{"compound": "spinel CuV2S4", "method": "r2SCAN", "unit-cell volume [Å³]": 958.7, "number of formula units Z": 8, "volume per atom [Å³]": 17.12}
{"compound": "β-cobalt monoaluminide", "method": "MEAM (force field)", "volume of the unit cell (2 atoms) [Å³]": 23.37}
{"compound": "tetragonal Ru1 S4 Sr2", "space_group": "I4/mmm, No. 139", "method": "LDA", "unit cell volume (14 atoms) [Å³]": 301.5}
{"compound": "Li2TiP2", "space_group": "P-3m1", "method": "PBEsol", "volume of the unit cell (5 atoms) [Å³]": 75.00}
{"compound": "Gd5Si3", "space_group": "P63/mcm", "method": "LDA", "unit cell volume [Å³]": 375.5, "number of formula units Z": 2, "volume per atom [Å³]": 23.47}
{"compound": "triclinic Bi3 Ge6 O18 Pd1", "space_group": "P1, No. 1", "method": "r2SCAN", "volume of the unit cell (28 atoms) [Å³]": 415.8}
{"compound": "orthorhombic N2 O1 Ti2", "space_group": "Cmc21, No. 36", "method": "SevenNet-l3i5+D3(BJ) (machine-learned potential)", "unit cell volume (20 atoms) [Å³]": 325.6}
{"compound": "tetragonal Al1 Ir2 O6", "space_group": "P42/mnm, No. 136", "method": "r2SCAN", "volume of the conventional unit cell [Å³]": 180.5, "number of atoms in the cell": 18}